Simulation summary

r²SCAN+rVV10 run on NbSi2(0001)/Ta4N5(100) interface finished: separation work = 2.85 J/m², closest atomic contact across the interface = 2.14 angstrom, contact potential difference (CPD) = 0.58 eV
r²SCAN+U run on GeMoO4 in I4_1md finished: Ge phonon band center = 257 cm^-1, Mo phonon band center = 257 cm^-1, O phonon band center = 484 cm^-1
r²SCAN run on ordered BeS0.5Se0.5 in I-42d, at a pressure of 12 GPa finished: lowest optical-branch frequency at the BZ center (negative for an imaginary mode) = 166.7 cm^-1, relative permittivity ε_r (electronic contribution, averaged over directions) = 5.482, orientationally averaged refractive index in the long-wavelength limit = 2.341, optical birefringence (extraordinary minus ordinary) = 0.000
r²SCAN run on Cs2SiSe4 in C2/m finished: formation energy from the elements = -1.04 eV per atom
r²SCAN run on intermetallic CaYMgAl in P4mm finished: Ca 3d contribution to N(E_F) in states per eV per Ca atom = 0.51, Y 4d contribution to N(E_F) in states per eV per Y atom = 1.16, Al 3p contribution to N(E_F) in states per eV per Al atom = 0.44
HSE06 run on (010) GeB3 surface in Imma, terminated by half a plane of Ge over Ge, from the bulk band edges finished: surface ionization energy = 5.71 eV
DD-r²SCANH run on Al3PAs2 in P3m1, (0001) biaxial strain, ε_∥ = +2.4%, ε_⊥ = 0 finished: theoretical minimum direct band gap = 2.866 eV
r²SCAN run on Sc8FeAg2 in C2/m finished: Sc 3d orbital occupancy per atom = 1.9, band center ε_3d − E_F of occupied Sc states = -1.15 eV, Fe 3d orbital occupancy per atom = 7.0, band center ε_3d − E_F of occupied Fe states = -1.53 eV, Ag 4d orbital occupancy per atom = 9.7, band center ε_4d − E_F of occupied Ag states = -5.38 eV